First-principles data

2H-SiC [P63mc], -1.2% uniaxial strain along [0001]
functional: Vashishta (force field)
strain energy Es: 1.341 meV/atom
uniaxial stress σ (positive in tension): -3.472 GPa

zinc-blende ZnS [F-43m], -1.2% biaxial strain in the (001) plane
functional: Stillinger-Weber (force field)
strain energy Es: 1.708 meV/atom
direction-averaged in-plane stress σip (positive for tension): -1.220 GPa

trigonal NiCoRuSi6 [P3m1], (0001) plane strained biaxially by +3%, remaining dimensions unchanged
functional: PET-OMat-S (machine-learned potential)
strain energy Es: 22.91 meV/atom
direction-averaged in-plane stress σip (positive for tension): 8.217 GPa

SnGeO4 [P-3m1], +1% biaxial strain in the (0001) plane
functional: DFT-LDA
strain energy Es: 3.086 meV/atom
direction-averaged in-plane stress σip (positive for tension): 4.030 GPa

orthorhombic Cd2Ni3Co3N2 [Pmmm], +4.5% uniaxial strain parallel to [100]
functional: PET-OMat-S (machine-learned potential)
strain energy Es: 14.54 meV/atom
uniaxial stress σ (positive in tension): 8.881 GPa

rhombohedral Sb [R-3m], +1% uniaxial strain parallel to [1-100]
functional: MACE-MPA-0 (machine-learned potential)
remark: doubtful: it relaxed to a cell whose proportions differ from the given one's by over 8%
strain energy Es: 0.460 meV/atom
uniaxial stress σ (positive in tension): 0.445 GPa

cubic BeTe [F-43m], +0.5% uniaxial strain parallel to [111]
functional: GFN1-xTB (tight binding)
strain energy Es: 0.293 meV/atom
uniaxial stress σ (positive in tension): 0.873 GPa

cubic ZnLiN [F-43m], +1.5% isotropic strain within the (111) plane
functional: DFT (PBEsol)
strain energy Es: 3.056 meV/atom
direction-averaged in-plane stress σip (positive for tension): 3.562 GPa

MoTe2, sheet, +1% biaxial strain in its plane
functional: r2SCAN meta-GGA
strain energy Es: 2.077 meV/atom
mean normal membrane stress (tension positive): 1.053 N/m

hexagonal BN [P-6m2], +1.5% isotropic strain within the (0001) plane
functional: DFT-LDA
strain energy Es: 12.92 meV/atom
direction-averaged in-plane stress σip (positive for tension): 16.23 GPa

Al, -2% uniaxial strain parallel to [001]
functional: MEAM (force field)
strain energy Es: 1.519 meV/atom
uniaxial stress σ (positive in tension): -1.479 GPa

SnSi3Ge4 [I-42m], +1.2% shear strain between [001] and [110]
functional: SevenNet-0 (machine-learned potential)
strain energy Es: 0.280 meV/atom
shearing stress: 0.320 GPa

AgAlS2 [P3m1], +0.75% uniaxial strain along [0001]
functional: MACE-MPA-0 (machine-learned potential)
strain energy Es: 0.428 meV/atom
uniaxial stress σ (positive in tension): 0.971 GPa

body-centered tetragonal In, under +3% shear between [001] and [100]
functional: PET-MAD-S 1.6 (machine-learned potential)
strain energy Es: 0.239 meV/atom
shearing stress: 0.106 GPa

CdCl2 [R-3m], +2.4% uniaxial strain along [11-20], other dimensions held
functional: PBE+D4
strain energy Es: 2.335 meV/atom
uniaxial stress σ (positive in tension): 1.194 GPa

Ga4B3P7 [Cm], +3% uniaxial strain along [001]
functional: PET-OMAD-S (machine-learned potential)
strain energy Es: 9.259 meV/atom
uniaxial stress σ (positive in tension): 5.979 GPa

Mg4Zn4S5Se3 [R3m], -3% biaxial strain in the (0001) plane, other dimensions held
functional: SevenNet-0 (machine-learned potential)
strain energy Es: 18.19 meV/atom
direction-averaged in-plane stress σip (positive for tension): -4.486 GPa

tetragonal Al3BN2P2 [P-4m2], +0.8% uniaxial strain parallel to [001]
functional: DFT-LDA
strain energy Es: 0.347 meV/atom
uniaxial stress σ (positive in tension): 1.148 GPa

rock salt PbSe, -0.8% isotropic strain within the (001) plane
functional: GFN1-xTB (tight binding)
strain energy Es: 3.033 meV/atom
direction-averaged in-plane stress σip (positive for tension): -2.379 GPa

hexagonal InGaO3 [P63/mmc], +1.6% uniaxial strain along [0001]
functional: PBE+D3(BJ)
strain energy Es: 1.800 meV/atom
uniaxial stress σ (positive in tension): 3.034 GPa

ScInO3 [P63/mmc], +3% biaxial strain in the (10-10) plane
functional: DFT (PBEsol)
remark: doubtful
strain energy Es: 14.30 meV/atom

trigonal GaSrGeH [P3m1], +1.5% isotropic strain within the (0001) plane
functional: WC
strain energy Es: 3.621 meV/atom
direction-averaged in-plane stress σip (positive for tension): 2.205 GPa

cubic Laves phase Zn2Zr, -2% uniaxial strain parallel to [001]
functional: PET-MAD-S 1.6 (machine-learned potential)
strain energy Es: 3.806 meV/atom
uniaxial stress σ (positive in tension): -3.706 GPa

cubic CuCs2F6 [Fm-3m], -4.5% isotropic strain within the (001) plane
functional: PET-OMat-S (machine-learned potential)
strain energy Es: 2.622 meV/atom
direction-averaged in-plane stress σip (positive for tension): -0.736 GPa

B2 AlCo [Pm-3m], -2% uniaxial strain parallel to [001]
functional: SevenNet-l3i5 (machine-learned potential)
strain energy Es: 2.327 meV/atom
uniaxial stress σ (positive in tension): -3.253 GPa

trigonal GaInN2 [P3m1], -1% isotropic strain within the (10-10) plane
functional: optB88-vdW
strain energy Es: 2.425 meV/atom
direction-averaged in-plane stress σip (positive for tension): -2.650 GPa

BeZn2S2Se [P3m1], +1.5% biaxial strain in the (0001) plane
functional: DFT (PBEsol)
strain energy Es: 3.649 meV/atom
direction-averaged in-plane stress σip (positive for tension): 2.197 GPa

perovskite MgKH3, -0.75% uniaxial strain parallel to [111]
functional: PET-MAD-S 1.6 (machine-learned potential)
strain energy Es: 0.224 meV/atom
uniaxial stress σ (positive in tension): -0.768 GPa

delta′-NbN, +2% isotropic strain within the (0001) plane
functional: SevenNet-0 (machine-learned potential)
strain energy Es: 10.78 meV/atom
direction-averaged in-plane stress σip (positive for tension): 8.166 GPa

trigonal TiO2 [P3121], under uniaxial strain of +1.5% in the [0001] direction, other dimensions fixed
functional: MACE-MPA-0 (machine-learned potential)
strain energy Es: 0.815 meV/atom
uniaxial stress σ (positive in tension): 0.886 GPa

rhombohedral GeSiC2 [R3m], -1.2% isotropic strain within the (11-20) plane
functional: SevenNet-l3i5 (machine-learned potential)
strain energy Es: 3.633 meV/atom
direction-averaged in-plane stress σip (positive for tension): -4.105 GPa

GaAlP2 [P3m1], +1% biaxial strain in the (0001) plane
functional: PBEsol+D3
strain energy Es: 2.423 meV/atom
direction-averaged in-plane stress σip (positive for tension): 1.890 GPa